DFT results

r²SCAN+U shifted to the HSE06 gap gives CrO$_{3}$V (P1, triclinic) a theoretical blueshift of the absorption onset from the bandgap of 0.01 eV, a direct absorption onset at α = 10 μm⁻¹ of 2.90 eV, a coefficient of direct absorption for 589 nm light of 0.00 per μm and an ideal solar conversion efficiency of a 0.5 micron thick PV cell without phonon-assisted absorption of 17.8 %.